First-principles data

With r2SCAN+rVV10, we obtain for ordered Hg0.5Zn0.5Te [P-4m2] a volume of the conventional unit cell of 125.0 Å³ and a number of atoms in the cell of 4.
With PET-MAD-S 1.6 (machine-learned potential), we obtain for In3AsSb2 [P3m1] a volume of the conventional unit cell of 196.1 Å³ and a number of formula units Z of 1.
Calculations on ordered W0.25Mo0.75 [Immm] with PET-MAD-S 1.6 (machine-learned potential) yield a volume of the conventional unit cell of 127.0 Å³ and a number of atoms in the cell of 8.
Calculations on SrPdCd2 [Cmcm] with PBEsol yield a volume of the conventional unit cell (16 atoms) of 371.4 Å³.